According to DFT-PBE, LiSbTe2 (R-3m) (-1% biaxial strain in the (0001) plane) has a strain-induced change in total energy of 1.248 meV/atom and an average in-plane stress (σ$_{xx}$ + σ$_{yy}$)/2 (tensile > 0) of -0.702 GPa.